First-principles data

crystal, space group, functional, shear modulus [GPa], Young's modulus [GPa], Poisson ratio, density [g/cm³], hydrostatic bulk modulus [GPa], universal anisotropy index
LaYAu₂Ga₂ intermetallic, P3̄m1, DFT (r2SCAN), 45.7, 117, 0.28, 9.45, 86.9, 0.41